With DFT-PBEsol, we obtain for Mn2AlInN (P4/mmm) a net magnetization of 1.06 μB per atom.